1. cubic ZnPd12Y4 (space group Im-3m, #229): DFT-r2SCAN E_hull 0.0 meV/atom, cohesive energy of the solid 4.82 eV/atom, DOS at the Fermi level 0.14 per eV per atom, unenhanced Sommerfeld coefficient γ 5.6 mJ/(mol K²), density 9.56 g/cc
2. orthorhombic AuNb (space group Pmma, #51): PBEsol+DMFT γ 3.814 mJ/(mol K²)
3. Ta2Hf3CrN6 (space group C2/m), on the lattice of Ta2W3CrN6: PBEsol+DMFT γ 9.61 mJ/(mol K²)
4. tetragonal GaPdPt2 (space group P4/mmm, #123): DFT-r2SCAN E_hull 33 meV/atom, cohesive energy of the solid 5.03 eV/atom, DOS at the Fermi level 0.86 per eV per atom, unenhanced Sommerfeld coefficient γ 8.08 mJ/(mol K²), density 15.86 g/cc, formation enthalpy with spin-orbit coupling -0.441 eV/atom
5. tetragonal ZnNi9Si2 (space group P4/mmm, #123): PBEsol+DMFT γ 49.34 mJ/(mol K²)
6. tetragonal In5ZnMg8 (space group I-4, #82): DFT-r2SCAN E_hull 88 meV/atom, cohesive energy of the solid 1.99 eV/atom, DOS at the Fermi level 0.37 per eV per atom, unenhanced Sommerfeld coefficient γ 12.3 mJ/(mol K²), density 4.29 g/cc
7. tetragonal Cu5PtNi2 (space group I4/mmm, #139): DFT-r2SCAN E_hull 56 meV/atom, cohesive energy of the solid 4.33 eV/atom, DOS at the Fermi level 0.50 per eV per atom, unenhanced Sommerfeld coefficient γ 9.44 mJ/(mol K²), density 11.17 g/cc, formation enthalpy with spin-orbit coupling -0.023 eV/atom
8. orthorhombic Rb2MoS4 (dirubidium tetrathiomolybdate) (space group Pnma, #62): r2SCAN+rVV10 C_v(50 K) 75.6 J/(mol K), C_v(100 K) 115.5 J/(mol K), C_v(200 K) 146.3 J/(mol K), C_v(298 K) 158.9 J/(mol K), C_v(600 K) 170.1 J/(mol K), C_v(1000 K) 172.9 J/(mol K)